## LaZn3In intermetallic (I4mm)
DFT-PBEsol results
unit cell volume: 205.6 Å³
number of formula units Z: 2
volume per atom: 20.56 Å³

## Mg5In2Ga intermetallic (I4/mcm)
DFT-r2SCAN results
volume of the unit cell (32 atoms): 699.8 Å³

## BaSiH6 (R-3m)
r2SCAN+rVV10 results
cell volume (hexagonal axes, 24 atoms): 263.3 Å³

## VPd2Pt4 intermetallic (C2/m)
DFT-r2SCAN results
volume of the conventional unit cell: 207.9 Å³
number of atoms in the cell: 14
volume per atom: 14.85 Å³

## KFe3O6 (potassium iron oxide) (C2/m)
r2SCAN+U results
unit cell volume (Z = 2): 289.0 Å³

## K2AlTlTe4 (potassium aluminum thallium telluride) (I-42m)
PBEsol+D3(BJ) results
volume of the conventional unit cell: 478.2 Å³
number of atoms in the cell: 16

## Cs3K2Co2F12 (cesium potassium cobalt fluoride) (Pm)
r2SCAN+U results
unit cell volume: 341.4 Å³
number of formula units Z: 1
volume per atom: 17.97 Å³

## strontium metasilicate (Pm-3m)
WC results
unit cell volume: 48.83 Å³
number of atoms in the cell: 5

## CaZnBiH (calcium zinc bismuth hydride) (P3m1)
MS0 results
cell volume V: 82.66 Å³
number of atoms in the cell: 4

## CuSi2O5 (Imma)
DFT-r2SCAN results
unit cell volume (Z = 4): 622.1 Å³
volume per atom: 19.44 Å³

## Ba2ZrSnO6 (barium zirconium tin oxide) (Fm-3m)
optB88-vdW results
cell volume V: 595.9 Å³
number of formula units Z: 4

## Li2SiS3 (Cc)
SevenNet-l3i5 (machine-learned potential) results
cell volume: 478.3 Å³
number of atoms in the cell: 24

## TbPdSn intermetallic (Pnma)
DFT-r2SCAN results
volume of the conventional unit cell (12 atoms): 265.3 Å³
volume per atom: 22.11 Å³

## Na3As-type rubidium antimonide
CHGNet 0.3.0 (machine-learned potential) results
conventional cell volume: 401.3 Å³
number of atoms in the cell: 8

## AsSAt (P2_1/m)
PET-MAD-S 1.6 (machine-learned potential) results
remark: doubtful: it relaxed to a cell whose proportions differ from the given one's by over 8%
cell volume V (6 atoms): 201.3 Å³

## HgCdSTe (R3m)
vdW-DF3-opt2 results
volume of the unit cell (hexagonal axes): 733.6 Å³
number of formula units Z: 6
volume per atom: 30.57 Å³